Calculated properties

crystal & space group & functional & result & measured \\
\hline
ScTi4Pt5 & P4/mmm & r²SCAN & energy above hull 64 meV/atom; cohesive energy 6.12 eV/atom; states at Fermi level 0.62 per eV per atom; unenhanced Sommerfeld coefficient 14.5 mJ/(mol K²); density 12.79 g/cm³; formation energy with spin-orbit coupling -0.997 eV/atom & - \\
SrNiZn3 & Pm-3m & r²SCAN & energy above hull 58 meV/atom; cohesive energy 2.38 eV/atom; states at Fermi level 0.33 per eV per atom; unenhanced Sommerfeld coefficient 3.90 mJ/(mol K²); density 5.74 g/cm³ & - \\
MnNi2PtN & P4/mmm & r²SCAN & energy above hull 0.0 meV/atom; cohesive energy 4.91 eV/atom; states at Fermi level 0.60 per eV per atom; unenhanced Sommerfeld coefficient 7.05 mJ/(mol K²); density 11.24 g/cm³; formation energy with spin-orbit coupling -0.298 eV/atom & - \\
Co3Ir & Pmmn & r²SCAN & energy above hull 19 meV/atom; cohesive energy 5.31 eV/atom; states at Fermi level 0.76 per eV per atom; unenhanced Sommerfeld coefficient 7.16 mJ/(mol K²); density 13 g/cm³; formation energy with spin-orbit coupling 0.017 eV/atom & - \\
YWN2 & Pnma & r²SCAN & energy above hull 0.0 meV/atom; cohesive energy 6.67 eV/atom; states at Fermi level 0.06 per eV per atom; unenhanced Sommerfeld coefficient 0.52 mJ/(mol K²); density 10.43 g/cm³; formation energy with spin-orbit coupling -1.243 eV/atom & - \\
Nb4MoSb4 & I4/m & r²SCAN & energy above hull 11 meV/atom; cohesive energy 4.92 eV/atom; states at Fermi level 0.43 per eV per atom; unenhanced Sommerfeld coefficient 9.09 mJ/(mol K²); density 8.29 g/cm³; formation energy with spin-orbit coupling -0.305 eV/atom & - \\
ScOs3B4 & Cmcm & r²SCAN & energy above hull 27 meV/atom; cohesive energy 7.14 eV/atom; states at Fermi level 0.20 per eV per atom; unenhanced Sommerfeld coefficient 3.68 mJ/(mol K²); density 12.82 g/cm³; formation energy with spin-orbit coupling -0.479 eV/atom & - \\
BaSnSb2 & I4/mcm & r2SCAN+rVV10 & energy above hull 7 meV/atom; cohesive energy 3.49 eV/atom; states at Fermi level 0.15 per eV per atom; unenhanced Sommerfeld coefficient 1.40 mJ/(mol K²); density 6.20 g/cm³; formation energy with spin-orbit coupling -0.675 eV/atom & - \\
GdAl3 & R-3m & r²SCAN & energy above hull 11 meV/atom; cohesive energy 4.14 eV/atom; states at Fermi level 0.33 per eV per atom; unenhanced Sommerfeld coefficient 3.08 mJ/(mol K²); density 5.04 g/cm³ & GdAl3 (P63/mmc): density = 4.979 g/cm³ (X-ray density) \\
CoGe (cobalt monogermanide) & C2/m & r²SCAN & energy above hull 175 meV/atom; cohesive energy 4.23 eV/atom; states at Fermi level 0.60 per eV per atom; unenhanced Sommerfeld coefficient 2.86 mJ/(mol K²); density 8.95 g/cm³ & CoGe (Ni3Sn4 type, C2/m): density = 8.24 g/cm³ (pycnometric) \\
Pd10Au11Sn3 & P4mm & r²SCAN & energy above hull 27 meV/atom; cohesive energy 3.92 eV/atom; states at Fermi level 0.21 per eV per atom; unenhanced Sommerfeld coefficient 12.2 mJ/(mol K²); density 14.85 g/cm³; formation energy with spin-orbit coupling -0.238 eV/atom & - \\
MgZnGe & P4/nmm & r²SCAN & energy above hull 61 meV/atom; cohesive energy 2.47 eV/atom; states at Fermi level 0.22 per eV per atom; unenhanced Sommerfeld coefficient 1.56 mJ/(mol K²); density 5.01 g/cm³ & - \\
Eu3Ge5 & Cmcm & r²SCAN & energy above hull 0.0 meV/atom; cohesive energy 3.91 eV/atom; states at Fermi level 0.53 per eV per atom; unenhanced Sommerfeld coefficient 10.00 mJ/(mol K²); density 7.30 g/cm³ & - \\
NiAgSn2 & P-3m1 & r²SCAN & energy above hull 41 meV/atom; cohesive energy 3.57 eV/atom; states at Fermi level 0.38 per eV per atom; unenhanced Sommerfeld coefficient 3.60 mJ/(mol K²); density 8.46 g/cm³; formation energy with spin-orbit coupling -0.062 eV/atom & - \\
Si64Se & P-43m & r²SCAN & energy above hull 96 meV/atom; cohesive energy 4.55 eV/atom; states at Fermi level 0.10 per eV per atom; unenhanced Sommerfeld coefficient 16.2 mJ/(mol K²); density 2.38 g/cm³ & - \\
Li3Mg2PdO6 & C2/m & r²SCAN & energy above hull 38 meV/atom; cohesive energy 4.37 eV/atom; states at Fermi level 0.33 per eV per atom; unenhanced Sommerfeld coefficient 9.4 mJ/(mol K²); density 4.14 g/cm³ & - \\